Cu2TeBr (P4mm) by DFT (r2SCAN) => total spin moment per formula unit 0.00 μB
Fe8CuNi3 (P-3m1) by DFT (PBEsol) (remark: another spin order may be lower) => net moment per formula unit 21.80 μB
wolframite-type ScTaO4 by hybrid DFT (HSE06) => net magnetic moment 0.00 μB/formula unit
Rb4RhTeCl12 (P4/mmm) by r²SCAN+rVV10 => net moment per formula unit 0.80 μB
Sc4FeCu (P4/mmm) by DFT (r2SCAN) => total magnetic moment 0.00 μB per formula unit
SrFeCoP2 (I-4m2) by DFT (r2SCAN) => magnetic moment 0.00 μB/formula unit
Hf3InB4 (P-6m2) by DFT (r2SCAN) => net magnetic moment 0.00 μB/formula unit
Cr2PdCu (P4/mmm) by DFT (r2SCAN) => total magnetic moment 0.00 μB per formula unit